{"compound": "Ga₈FeLu₂", "space_group": "#123", "method": "r2SCAN", "unit cell volume (11 atoms) [Å³]": 189.2}
{"compound": "LuRbO₂", "space_group": "#166", "method": "PBE", "unit cell volume (hexagonal axes, 12 atoms) [Å³]": 201.7}
{"compound": "Tl₂SrAs₂", "space_group": "#166", "method": "vdW-DF3-opt2", "unit cell volume (hexagonal axes) [Å³]": 455.9, "number of atoms in the cell": 15}
{"compound": "Sr2PdTiO6", "space_group": "P21/c", "method": "r2SCAN", "unit cell volume (Z = 2) [Å³]": 239.6, "volume per atom [Å³]": 11.98}
{"compound": "ordered W₀.₅Mo₀.₅", "space_group": "#227", "method": "LDA", "unit cell volume [Å³]": 244.1, "number of atoms in the cell": 16, "volume per atom [Å³]": 15.26}
{"compound": "Al₂NiCo", "space_group": "#225", "method": "r2SCAN", "unit cell volume [Å³]": 187.2, "number of atoms in the cell": 16}
{"compound": "VSe₇F₄₈", "space_group": "#148", "method": "HSE06+D3", "unit cell volume (hexagonal axes, Z = 3) [Å³]": 2466, "volume per atom [Å³]": 14.68}
{"compound": "Ag₃Au₂Ni₄", "space_group": "#12", "method": "r2SCAN", "unit cell volume (18 atoms) [Å³]": 256.8}
{"compound": "MoW₂TaTe₈", "space_group": "#25", "method": "rev-vdW-DF2", "unit cell volume [Å³]": 307.9, "number of atoms in the cell": 12}
{"compound": "Fr₂GeCl₄", "space_group": "#139", "method": "PET-MAD-S 1.6 (machine-learned potential)", "unit cell volume (Z = 2) [Å³]": 482.8}
{"compound": "CGeSi14", "space_group": "P-4m2", "method": "GFN1-xTB (tight binding)", "unit cell volume (16 atoms) [Å³]": 327.1, "volume per atom [Å³]": 20.45}
{"compound": "Al₄CdP₄Te", "space_group": "#160", "method": "LDA", "unit cell volume (hexagonal axes) [Å³]": 663.7, "number of formula units Z": 3}